Calculated properties

Calculations on Zn2SnO4 [P4122] with DFT-r2SCAN yield a highest longitudinal piezoelectric constant e of 0.00 C/m2, a maximum longitudinal piezoelectric strain constant of 0.0 pC/N, a max. shear d coefficient of 0.7 pC/N, an absolute value of the hydrostatic piezoelectric charge coefficient of 0.0 pC/N, a longitudinal piezoelectric g constant maximised over direction of 0.0 mV m/N and a maximum thickness-mode electromechanical coupling coefficient k_t² of 0.0 %.
Calculations on orthorhombic La2O4 [Amm2] with DFT-r2SCAN yield a highest longitudinal piezoelectric constant e of 0.87 C/m2, a maximum longitudinal piezoelectric strain constant of 8.0 pC/N, a max. shear d coefficient of 17.8 pC/N, an absolute value of the hydrostatic piezoelectric charge coefficient of 5.8 pC/N, a longitudinal piezoelectric g constant maximised over direction of 51.5 mV m/N and a maximum thickness-mode electromechanical coupling coefficient k_t² of 3.4 %.
Calculations on hafnium nickel stannide half-Heusler with DFT-r2SCAN yield a highest longitudinal piezoelectric constant e of 0.07 C/m2, a maximum longitudinal piezoelectric strain constant of 0.4 pC/N, a max. shear d coefficient of 0.8 pC/N, an absolute value of the hydrostatic piezoelectric charge coefficient of 0.0 pC/N, a longitudinal piezoelectric g constant maximised over direction of 2.2 mV m/N and a maximum thickness-mode electromechanical coupling coefficient k_t² of 0.0 %.
Calculations on zinc-blende GeSi with DFT-r2SCAN yield a highest longitudinal piezoelectric constant e of 0.04 C/m2, a maximum longitudinal piezoelectric strain constant of 0.3 pC/N, a max. shear d coefficient of 0.5 pC/N, an absolute value of the hydrostatic piezoelectric charge coefficient of 0.0 pC/N, a longitudinal piezoelectric g constant maximised over direction of 2.4 mV m/N and a maximum thickness-mode electromechanical coupling coefficient k_t² of 0.0 %.